DFT results

## monoclinic AlTe in C2/m
r2SCAN+rVV10 results
field gradient Vzz (Al): -3.45 ×10²¹ V/m²
field gradient's asymmetry (Al): 0.03
quadrupole coupling size (Al): 12.2 MHz
highest NQR line (Al): 3.66 MHz
field gradient Vzz (Te): 6.24 ×10²¹ V/m²
field gradient's asymmetry (Te): 0.99

## monoclinic HfF<sub>4</sub> in P2<sub>1</sub>/c
DFT-r2SCAN results
field gradient Vzz (Hf): -5.64 ×10²¹ V/m²
field gradient's asymmetry (Hf): 0.98
quadrupole coupling size (Hf): 460 MHz
highest NQR line (Hf): 88.3 MHz

## monoclinic InNpI<sub>4</sub> in C2/c
r2SCAN+rVV10 results
field gradient Vzz (In): 2.81 ×10²¹ V/m²
field gradient's asymmetry (In): 0.58
quadrupole coupling size (In): 52.5 MHz
highest NQR line (In): 8.50 MHz

## monoclinic Ca<sub>2</sub>AgWO<sub>6</sub> in P2<sub>1</sub>/c
DFT-r2SCAN results
field gradient Vzz (Ag): 11.6 ×10²¹ V/m²
field gradient's asymmetry (Ag): 0.18
field gradient Vzz (Ca): -2.96 ×10²¹ V/m²
field gradient's asymmetry (Ca): 0.44
quadrupole coupling size (Ca): 2.92 MHz
highest NQR line (Ca): 0.613 MHz

## triclinic Cr<sub>2</sub>SnV<sub>3</sub>(PO<sub>4</sub>)<sub>6</sub> in P1
r2SCAN+U results
field gradient Vzz (Sn): -4.36 ×10²¹ V/m²
field gradient's asymmetry (Sn): 0.59

## Ca2Cu2Ge in C2/c
DFT-r2SCAN results
field gradient Vzz (Ca): 1.68 ×10²¹ V/m²
field gradient's asymmetry (Ca): 0.76
quadrupole coupling size (Ca): 1.66 MHz
highest NQR line (Ca): 0.334 MHz
field gradient Vzz (Cu): 8.97 ×10²¹ V/m²
field gradient's asymmetry (Cu): 0.07

## tetragonal Cu<sub>2</sub>RuO<sub>5</sub> in P4mm
r2SCAN+rVV10 results
field gradient Vzz (Cu): -6.72 ×10²¹ V/m²
field gradient's asymmetry (Cu): 0.41
quadrupole coupling size (Cu): 35.7 MHz
highest NQR line (Cu): 18.4 MHz
field gradient Vzz (Ru): 38.0 ×10²¹ V/m²
field gradient's asymmetry (Ru): 0.00

## TaIrB3 in Cmcm
DFT-r2SCAN results
field gradient Vzz (Ta): 10.2 ×10²¹ V/m²
quadrupole coupling size (Ta): 784 MHz
highest NQR line (Ta): 167 MHz

## tetragonal Ti<sub>2</sub>FeCoRh<sub>2</sub>Al<sub>2</sub> in P-4m2
DFT-r2SCAN results
field gradient Vzz (Co): 0.47 ×10²¹ V/m²
field gradient's asymmetry (Co): 0.00
quadrupole coupling size (Co): 4.82 MHz
highest NQR line (Co): 1.03 MHz
field gradient Vzz (Al): 0.20 ×10²¹ V/m²
field gradient's asymmetry (Al): 0.88

## K6PtAs2 in R-3m
r2SCAN+rVV10 results
field gradient Vzz (As): 3.93 ×10²¹ V/m²
field gradient's asymmetry (As): 0.00
quadrupole coupling size (As): 29.5 MHz
highest NQR line (As): 14.8 MHz

## Zr3Ag2 in I4/mmm
DFT-r2SCAN results
field gradient Vzz (Ag): -5.26 ×10²¹ V/m²
field gradient's asymmetry (Ag): 0.02

## cubic CsRe(CN)<sub>3</sub> in Fm-3m
DFT-r2SCAN results
field gradient Vzz (C): -5.32 ×10²¹ V/m²
field gradient's asymmetry (C): 0.00
field gradient Vzz (N): -3.52 ×10²¹ V/m²
field gradient's asymmetry (N): 0.01
quadrupole coupling size (N): 1.74 MHz
highest NQR line (N): 1.31 MHz

## Sc2MgCu in P4/mmm
DFT-r2SCAN results
field gradient Vzz (Sc): 0.18 ×10²¹ V/m²
field gradient's asymmetry (Sc): 0.00
quadrupole coupling size (Sc): 0.953 MHz
highest NQR line (Sc): 0.204 MHz
field gradient Vzz (Mg): -0.73 ×10²¹ V/m²
field gradient's asymmetry (Mg): 0.00

## HfPd14Cu in P4/mmm
DFT-r2SCAN results
field gradient Vzz (Hf): -3.74 ×10²¹ V/m²
field gradient's asymmetry (Hf): 0.00
quadrupole coupling size (Hf): 305 MHz
highest NQR line (Hf): 65.4 MHz
field gradient Vzz (Cu): 0.83 ×10²¹ V/m²
field gradient's asymmetry (Cu): 0.00

## monoclinic C<sub>7</sub>H<sub>12</sub>AlBCl<sub>6</sub>N<sub>2</sub> in P2<sub>1</sub>
r2SCAN+rVV10 results
field gradient Vzz (Al): 0.53 ×10²¹ V/m²
field gradient's asymmetry (Al): 0.96
quadrupole coupling size (Al): 1.89 MHz
highest NQR line (Al): 0.502 MHz
field gradient Vzz (B): 2.73 ×10²¹ V/m²
field gradient's asymmetry (B): 0.60

## rhombohedral AlTiV<sub>2</sub>O<sub>6</sub> in R3
r2SCAN+U results
field gradient Vzz (Al): 0.72 ×10²¹ V/m²
field gradient's asymmetry (Al): 0.00
quadrupole coupling size (Al): 2.57 MHz
highest NQR line (Al): 0.770 MHz
field gradient Vzz (Ti): -0.21 ×10²¹ V/m²
field gradient's asymmetry (Ti): 0.00

## RbNa4I5 in C2/m
r2SCAN+rVV10 results
field gradient Vzz (Rb): 1.75 ×10²¹ V/m²
field gradient's asymmetry (Rb): 0.50
quadrupole coupling size (Rb): 5.64 MHz
highest NQR line (Rb): 2.93 MHz

## triclinic C<sub>16</sub>H<sub>18</sub>ClN<sub>3</sub>O<sub>2</sub> in P-1
r2SCAN+rVV10 results
field gradient Vzz (Cl): -0.80 ×10²¹ V/m²
field gradient's asymmetry (Cl): 0.46
quadrupole coupling size (Cl): 1.57 MHz
highest NQR line (Cl): 0.814 MHz

## trigonal Rb<sub>3</sub>KRu<sub>2</sub>O<sub>8</sub> in P-3m1
DFT-r2SCAN results
field gradient Vzz (K): -1.91 ×10²¹ V/m²
field gradient's asymmetry (K): 0.00
quadrupole coupling size (K): 2.79 MHz
highest NQR line (K): 1.39 MHz
field gradient Vzz (Ru): 0.80 ×10²¹ V/m²
field gradient's asymmetry (Ru): 0.01

## phosgenite (Pb<sub>2</sub>(CO<sub>3</sub>)Cl<sub>2</sub>)
DFT-r2SCAN results
field gradient Vzz (Pb): -21.7 ×10²¹ V/m²
field gradient's asymmetry (Pb): 0.17
field gradient Vzz (C): 2.89 ×10²¹ V/m²
field gradient's asymmetry (C): 0.14

## orthorhombic In<sub>5</sub>Sb in Cmmm
DFT-r2SCAN results
field gradient Vzz (Sb): 16.6 ×10²¹ V/m²
field gradient's asymmetry (Sb): 0.54
quadrupole coupling size (Sb): 218 MHz
highest NQR line (Sb): 62.1 MHz

## Ca2Mg2GeSi in P-6m2
DFT-r2SCAN results
field gradient Vzz (Ca): -0.12 ×10²¹ V/m²
field gradient's asymmetry (Ca): 0.00
quadrupole coupling size (Ca): 0.123 MHz
highest NQR line (Ca): 0.026 MHz
field gradient Vzz (Ge): 3.55 ×10²¹ V/m²
field gradient's asymmetry (Ge): 0.00

## tetragonal LiAgHgI<sub>4</sub> in I-4
r2SCAN+rVV10 results
field gradient Vzz (Li): 0.00 ×10²¹ V/m²
field gradient's asymmetry (Ag): 0.00
field gradient Vzz (I): 35.9 ×10²¹ V/m²
field gradient's asymmetry (I): 0.68
quadrupole coupling size (I): 597 MHz

## monoclinic SrFeF<sub>5</sub> in P2<sub>1</sub>/c
r2SCAN+U results
field gradient Vzz (Sr): 3.53 ×10²¹ V/m²
field gradient's asymmetry (Sr): 0.21
quadrupole coupling size (Sr): 26.1 MHz
highest NQR line (Sr): 4.33 MHz
field gradient Vzz (Fe): 6.80 ×10²¹ V/m²
field gradient's asymmetry (Fe): 0.11